Task: estimate the LDA result for tetragonal AlIn (P4/mmm).
Answer: unit cell volume 41.27 Å³ and number of formula units Z 1

Q: What does r2SCAN+rVV10 give for triclinic Ca2Si3GeO10 (P-1)?
A: The volume of the conventional unit cell is 165.3 Å³, the number of atoms in the cell is 16 and the volume per atom is 10.33 Å³.

Task: estimate the r2SCAN result for ZnZrF6 (R-3).
Answer: cell volume (hexagonal axes) 352.1 Å³ and number of atoms in the cell 24

Task: estimate the r2SCAN result for orthorhombic Ba4Ag4ZnCoO4Se4 (Cmmm).
Answer: cell volume 720.7 Å³, number of atoms in the cell 36 and volume per atom 20.02 Å³

Task: estimate the rSCAN result for double perovskite Ba2MgWO6.
Answer: unit cell volume (Z = 4) 535.4 Å³

Task: estimate the PBEsol result for orthorhombic Rb2TlKH4 (Cmmm).
Answer: volume of the unit cell (Z = 2) 362.4 Å³

Task: estimate the r2SCAN+rVV10 result for chalcopyrite BeCN2 (I-42d).
Answer: conventional cell volume (Z = 4) 97.28 Å³

Task: estimate the LDA result for C15 TaV2 (Fd-3m).
Answer: unit cell volume 341.0 Å³ and number of atoms in the cell 24

Q: What does MACE-MPA-0 (machine-learned potential) give for tetragonal CaNbNO2 (P4mm)?
A: The cell volume V is 69.34 Å³ and the number of formula units Z is 1.

Task: estimate the SevenNet-l3i5 (machine-learned potential) result for tetragonal Ti2MoCo (P4/mmm).
Answer: cell volume V (4 atoms) 57.87 Å³ and volume per atom 14.47 Å³

Task: estimate the r2SCAN+rVV10 result for rhombohedral Ca2PdGa (R3m).
Answer: volume of the unit cell (hexagonal axes, 12 atoms) 343.9 Å³

Task: estimate the r2SCAN result for monoclinic Ti3MoAl4 (C2).
Answer: unit-cell volume 252.5 Å³ and number of formula units Z 2

Q: What does PBEsol give for orthorhombic Ta3WMo4Ru4Pt4 (Immm)?
A: The cell volume (32 atoms) is 479.6 Å³.

Q: What does r2SCAN give for rhombohedral Hf2W3Zn (R-3m)?
A: The unit cell volume (hexagonal axes) is 316.8 Å³, the number of formula units Z is 3 and the volume per atom is 17.60 Å³.

Q: What does PBEsol give for Mg4PdAu2 (R-3m)?
A: The unit cell volume (hexagonal axes) is 386.4 Å³, the number of atoms in the cell is 21 and the volume per atom is 18.40 Å³.

Task: estimate the HSE06 result for tetragonal Mn2PtPdNi2 (P4/mmm).
Answer: unit cell volume 84.00 Å³ and number of formula units Z 1

Task: estimate the r2SCAN+rVV10 result for trigonal RbCaRuCl6 (P312).
Answer: unit cell volume 270.7 Å³ and number of atoms in the cell 9

Task: estimate the PBEsol result for rhombohedral Hf5In2N3 (R-3m).
Answer: unit-cell volume (hexagonal axes) 461.2 Å³, number of atoms in the cell 30 and volume per atom 15.37 Å³

Q: What does SevenNet-l3i5 (machine-learned potential) give for tetragonal SmSeF (P4/nmm)?
A: The unit cell volume (Z = 2) is 114.6 Å³.

Q: What does r2SCAN give for monoclinic La3RhAu2 (C2/m)?
A: The cell volume is 682.6 Å³ and the number of atoms in the cell is 24.

Q: What does r2SCAN+U give for tetragonal Tl2FeVF6 (I4/mmm)?
A: The volume of the unit cell (Z = 2) is 294.0 Å³ and the volume per atom is 14.70 Å³.

Q: What does MACE-MPA-0 (machine-learned potential) give for Si5Ge3 (P-43m)?
A: The cell volume is 171.0 Å³ and the number of atoms in the cell is 8.

Q: What does r2SCAN give for monoclinic Hg7Cd5 (C2/m)?
A: The cell volume V (24 atoms) is 582.2 Å³ and the volume per atom is 24.26 Å³.

Q: What does r2SCAN give for monoclinic MnCrSe2 (C2/m)?
A: The conventional cell volume is 158.3 Å³, the number of atoms in the cell is 8 and the volume per atom is 19.79 Å³.